Simulation summary

AlBiTeO₆ [P3̄1c, No. 163], electrons in the conduction band
functional: HSE06+SOC
Seebeck coefficient S at T = 300 K and doping concentration 1e+18 cm⁻³: -402 μV/K
Seebeck coefficient S at T = 300 K and doping concentration 1e+19 cm⁻³: -211 μV/K
Seebeck coefficient S at T = 300 K and doping concentration 1e+20 cm⁻³: -74 μV/K
Seebeck coefficient S at T = 300 K and doping concentration 1e+21 cm⁻³: -45 μV/K

Rh₅Ru₃ [Pmm2, No. 25]
functional: r²SCAN
reflectance at 450 nm: 74 %
reflectance at 550 nm: 74 %
reflectance at 633 nm: 73 %
reflectance at 650 nm: 73 %

SnSiS₃ [P2₁/c, No. 14]
functional: r2SCAN+rVV10
RMS atomic displacement (Sn, a axis, 298 K): 0.137 angstrom
b-axis RMS displacement of Sn at 298 K: 0.168 angstrom
square root of the c-axis mean-square displacement (MSD) of Sn at 298 K: 0.132 angstrom
RMS atomic displacement (Si, a axis, 298 K): 0.110 angstrom
b-axis RMS displacement of Si at 298 K: 0.121 angstrom
square root of the c-axis mean-square displacement (MSD) of Si at 298 K: 0.087 angstrom

Ga4V2O9 [C2/c]
functional: r2SCAN+U
mean free path at which the normalized cumulative κph reaches 0.5 at 300 K in r²SCAN+U BTE calculations: 48.6 nm
four-phonon contribution to the total scattering rate of heat-carrying phonons at 300 K (BTE, r2SCAN+U): 5.9 %

Sn₂MgCa₂Li₂Te₆ [R3̄m, No. 166]
functional: r2SCAN+rVV10
E_f: -1.07 eV atom⁻¹

Sn₃MgBa₃ [C2/m, No. 12]
functional: r2SCAN+rVV10
bulk modulus K: 33 GPa

RuNi₃Y₄Si₄ [P4̄m2, No. 115]
functional: r²SCAN
Y 4d partial density of states at the Fermi level per eV per Y atom: 0.77
Ni 3d partial density of states at the Fermi level per eV per Ni atom: 0.65
Ru 4d partial density of states at the Fermi level per eV per Ru atom: 0.52
Si 3p partial density of states at the Fermi level per eV per Si atom: 0.39

ZnSe₂O₅ [Pbcn, No. 60], O self-interstitial (Oᵢ), in equilibrium with the phases into which the crystal would decompose
functional: r2SCAN with HSE06 band edges
remark: further charges may be stable
formation energy (EF = Eg/2): 2.34 eV